First-principles data

We ran r²SCAN on the (2 1 1) surface of Zr3Zn2AlN [#227] and found that its surface energy is 1.9 J/m².
We ran r²SCAN on Ti6BSb2 [#189] and found that its volume is 17 Å³ per atom.
When AgCuIn2S4 [#160] is calculated with ensemble Monte Carlo (on r2SCAN's valleys corrected by HSE06) (remark: with imaginary phonons left out, with the atoms held under strain), the electron mobility along the field by Monte Carlo is 120 cm²/(V s), the mean energy of electrons at 100 kV/cm is 0.133 eV, the mean velocity of electrons over their first 50 nm at 100 kV/cm is 0.91 10⁷ cm/s and the drift velocity of electrons at 100 kV/cm is 0.91 10⁷ cm/s.
We ran PBEsol+DMFT on Mn2CoSi3 [#65] (uniaxial [100] strain of +4.5%, laterally clamped) and found that its largest lasting moment of a d shell in the paramagnet is 1.629 μB and its largest instantaneous moment of a d shell is 2.393 μB.
When Y6In2O [Fm-3m] is calculated with GGA-PBEsol, the theoretical band gap is 0.0 eV.
When a Ta antisite on the Ni site in Ta2Ni3S8 [#55] (4g site at (0.15, 0.27, 0), under growth conditions most favorable to the defect) is calculated with r2SCAN with HSE06 band edges (remark: further charges may be stable), the formation energy with Fermi level in mid gap is 0.97 eV.
We ran r2SCAN and HSE06 on BaGd2O4 [#227] and found that its electronic permittivity is 3.55, its ionic permittivity is 13.4, its refractive index is 1.89, its birefringence is 0.000, its reflectance below the gap is 0.094 and its electronic polarisability is 14.1 Å³ per formula unit.
When Tl2EuCl8 [#13] is calculated with r2SCAN+rVV10, the field gradient Vzz (Tl) is 24.5 ×10²¹ V/m², the field gradient's asymmetry (Tl) is 0.41, the field gradient Vzz (Eu) is -4.23 ×10²¹ V/m², the field gradient's asymmetry (Eu) is 0.64, the quadrupole coupling size (Eu) is 92.3 MHz and the highest NQR line (Eu) is 25.9 MHz.
We ran r²SCAN on orthorhombic Al2Mo3O12 and found that its electron mass (along b) is 6.5 m_e, its electron mass (along c) is 11 m_e and its electron mass (along a) is 19 m_e.
We ran r²SCAN on LaGaN [Cmcm] and found that its states at the Fermi level is 0.23 per eV per atom.
We ran r2SCAN+rVV10 on Ba3GeO [I4/mcm] and found that its electron mass (in the ab plane) is 0.55 m_e and its electron mass (along c) is 0.090 m_e.
When Nb4InC2S [#187] is calculated with r²SCAN (remark: metallic, and in good metals electrons carry most of the heat), the electronic thermal conductivity by Wiedemann Franz at 300 K is 27 W/(m K), the bulk over shear modulus is 1.73, the longitudinal sound speed is 6.48 km/s, the transverse sound speed is 3.70 km/s, the mean sound speed is 4.11 km/s, the Debye temperature is 499 K and the minimum lattice thermal conductivity is 1.3 W/(m K).